Calculated properties

formula & symmetry & system & method & work function [eV] \\
\hline
RuIr2 & P-3m1 & (01-11) surface, ending in RuIr2 over RuIr2 & r2SCAN meta-GGA & 5.4 \\